DFT results

formula	space group	functional	cell volume V [Å³]	number of atoms in the cell	volume per atom [Å³]
orthorhombic BaMgAl<sub>2</sub>Si	Imm2	r2SCAN meta-GGA	236.9	10	23.69